{"formula": "LiSrB9O15", "sg": "R3c", "xc": "r2SCAN", "mean atoms-in-molecules (AIM) basin volume for Li [Å³]": 3.4, "mean atoms-in-molecules (AIM) basin volume for Sr [Å³]": 18.4, "mean atoms-in-molecules (AIM) basin volume for B [Å³]": 1.5, "mean atoms-in-molecules (AIM) basin volume for O [Å³]": 16.4}
{"formula": "Ta3V2W4", "sg": "P-3m1", "xc": "r2SCAN", "mean atoms-in-molecules (AIM) basin volume for Ta [Å³]": 15.4, "mean atoms-in-molecules (AIM) basin volume for V [Å³]": 10.6, "mean atoms-in-molecules (AIM) basin volume for W [Å³]": 19.0}